- monoclinic Pb3Te2Cl2 (space group No. 12): r2SCAN+rVV10 average Bader volume of Pb 26.8 Å³, average Bader volume of Te 46.1 Å³, average Bader volume of Cl 33.2 Å³